{"formula": "lanthanum scandium platinum silicide (La₂ScPt₃Si₄)", "sg": "P4̄m2", "xc": "r²SCAN", "spectral position of the reflectivity minimum [nm]": 550, "reflectivity at the dip [%]": 43}
{"formula": "CaAgAuSn intermetallic", "sg": "F4̄3m", "xc": "r²SCAN", "spectral position of the reflectivity minimum [nm]": 460, "reflectivity at the dip [%]": 56}
{"formula": "zirconium platinum aluminum silicide (Zr₃PtAl₃Si₂)", "sg": "P6̄2m", "xc": "r²SCAN", "spectral position of the reflectivity minimum [nm]": 460, "reflectivity at the dip [%]": 44}
{"formula": "barium lanthanum cobalt oxide (BaLaCoO₄)", "sg": "Cm", "xc": "r2SCAN+U", "spectral position of the reflectivity minimum [nm]": 470, "reflectivity at the dip [%]": 11}